Computed values

At the r2SCAN+rVV10 level, LiAgHfTe3 (space group P21/m, no. 11) shows a formation energy of -0.77 eV per atom. At the r2SCAN level, Rh5ZnIn4 (space group P4/mmm, no. 123) shows a permittivity at 633 nm (ε1) of -0.10 and a permittivity at 633 nm (ε2) of 19.